First-principles data

At the r2SCAN+U level, double perovskite La$_{2}$LiMoO$_{6}$ shows a G-modulus of 52 GPa and a Young's modulus of elasticity of 133 GPa.